DFT results

Q: What does DFT-r2SCAN give for the (001) surface of Sr3Sc2O5Te (space group P4/mmm) (ending in half a plane of Te over Sr, from the bulk band edges)?
A: The surface electron affinity (EA) is 3.2 eV.

Q: What does DFT-HSE06 give for a (100)-oriented antiperovskite Ca<sub>3</sub>PbO surface (a half-occupied layer of Ca<sub>2</sub>O termination above CaPb, from the bulk band edges) (remark: The ionisation energy lies outside the usual range, so it may be wrong)?
A: The surface electron affinity (EA) is 1.3 eV.

Task: estimate the DFT-HSE06 result for a (20-1)-oriented Sc<sub>2</sub>Si<sub>9</sub>B<sub>36</sub>C surface (space group Cm, no. 8) (Si<sub>3</sub>B<sub>3</sub>C termination above Si, from the bulk band edges).
Answer: surface electron affinity (EA) 4.0 eV

Q: What does r2SCAN+rVV10 give for a (11-1)-oriented Ag<sub>2</sub>GeTe<sub>3</sub> surface (space group Cc, no. 9) (a half-occupied layer of Ag termination above Te, from the bulk band edges)?
A: The surface electron affinity (EA) is 4.8 eV.